Crystal, Symmetry, Theory, Result
EuO₂H₂Br, P2₁/m, hybrid DFT (HSE06), calculated direct band gap 1.80 eV
SnIn₅Sb₃Te, P1, hybrid DFT (HSE06), calculated direct band gap 0.31 eV; calculated fundamental gap including spin–orbit effects 0.09 eV
Sr₃TeO₆ (strontium orthotellurate), P1̄, hybrid DFT (HSE06), calculated direct band gap 5.12 eV; calculated fundamental gap including spin–orbit effects 5.13 eV; calculated lowest direct bandgap including spin-orbit interaction 5.13 eV
Cd₂Ba₂Sb₃, C2/m, hybrid DFT (HSE06), calculated direct band gap 0.53 eV; calculated fundamental gap including spin–orbit effects 0.42 eV; calculated lowest direct bandgap including spin-orbit interaction 0.47 eV